Computed values

- NbMnRu2 [#225]: r2SCAN meta-GGA plasma frequency 4.08 eV, rms Fermi velocity 3.42 ×10⁵ m/s, resistivity times mean free path 11.5 ×10⁻¹⁶ Ω m²
- CaAl4S7 [#31]: r2SCAN meta-GGA field gradient Vzz (Ca) -1.72 ×10²¹ V/m², field gradient's asymmetry (Ca) 0.70, quadrupole coupling size (Ca) 1.70 MHz, highest NQR line (Ca) 0.345 MHz
- Ca4SiN4 [#14], v_{Si} center, in the growth environment that most promotes this defect: r2SCAN with HSE06 band edges formation energy with Fermi level at valence band top (charge +4) 0.62 eV, formation energy with Fermi level at valence band top (charge +3) 0.98 eV, formation energy with Fermi level at valence band top (charge +2) 1.66 eV, formation energy with Fermi level at valence band top (charge +1) 2.94 eV, formation energy with Fermi level at valence band top (charge -1) 6.00 eV, formation energy with Fermi level at valence band top (charge -2) 8.12 eV
- CaMnRuAs2 [I-4m2]: r2SCAN meta-GGA log moment slope with log volume 0.59, hydrostatic bulk modulus 68.2 GPa
- Ta2WNb2C5 [P3m1]: r2SCAN meta-GGA computed band gap 0.0 eV
- MgScSbO5 [#14]: r2SCAN+rVV10 density 4.87 g/cm³, energy above competing phases 32 meV/atom, cohesive energy 5.60 eV/atom
- FeRu4Zn2Ge [#123]: r2SCAN meta-GGA field gradient Vzz (Fe) 0.46 ×10²¹ V/m², field gradient's asymmetry (Fe) 0.64, field gradient Vzz (Ru) 1.58 ×10²¹ V/m², field gradient's asymmetry (Ru) 0.33, quadrupole coupling size (Ru) 17.5 MHz, highest NQR line (Ru) 5.15 MHz
- VB2(10-12) deposited on Hf2N2S(0001): r2SCAN+rVV10 (remark: this method failed a lab check: work of separation) work of separation 2.48 J/m²
- Hf5GaSn3 [#193]: r2SCAN meta-GGA percent change of axes for 1 percent of volume (a) 0.33, percent change of axes for 1 percent of volume (c) 0.34
- P4/nmm NdSF(001) on I4/mcm AgAuF4(100): r2SCAN+rVV10 with HSE06 band edges (remark: 4f levels left out) valence offset (film less substrate) 0.16 eV, conduction offset (film less substrate) -0.08 eV
- LaCu6In6 [#71]: r2SCAN meta-GGA resistivity times mean free path along worst axis 21.2 ×10⁻¹⁶ Ω m²
- Ti6Sn2Sb [#189], 119Sn Mössbauer spectrum: r2SCAN meta-GGA isomer shift against CaSnO3 or SnO2 (Sn) 1.71 mm/s, quadrupole splitting (Sn) -1.11 mm/s, field gradient Vzz (Sn) 13.4 ×10²¹ V/m², field gradient's asymmetry (Sn) 0.00
- HfTi2Ni3PdAs4 [#6]: r2SCAN meta-GGA elastic constant (C46) -2.6 GPa
- Ag2Sn3Se4 [#12]: r2SCAN+rVV10 elastic constant (C44) 17.0 GPa, elastic constant (C55) 22.6 GPa, elastic constant (C66) 45.9 GPa, elastic constant (C15) 7.6 GPa, elastic constant (C25) 8.3 GPa, elastic constant (C35) 4.3 GPa
- Bi2Te0.733Se2.267 [#166], random alloy: HSE06 hybrid DFT computed band gap 0.7 eV
- NbCoZn [#189]: r2SCAN meta-GGA plasma frequency 2.01 eV, rms Fermi velocity 2.35 ×10⁵ m/s, resistivity times mean free path 31.2 ×10⁻¹⁶ Ω m², lowest plasma frequency 1.94 eV, highest plasma frequency 2.14 eV, resistivity times mean free path along best axis 27.7 ×10⁻¹⁶ Ω m²